DFT results

Crystal, Space group, Method, Remark, Result, measured
monoclinic AuSr2Ba4, "C2/m, monoclinic", DFT (r2SCAN), "metallic, and in good metals electrons carry most of the heat", B/G ratio 1.92; v_l 2.15 km/s; transverse wave speed c_T 1.19 km/s; Debye-averaged speed of sound 1.33 km/s; Debye temperature 103 K; glass limit of κ_lat 0.17 W/m·K, -
tetragonal HoNaF4, "P4/nbm, tetragonal", "r2SCAN0, of the electrons alone, at long wavelengths", -, refractive index anisotropy (Δn) 0.050; index of refraction 1.435, "HoNaF4 (hexagonal, P-6): refractive index = 1.486 (in the basal plane)"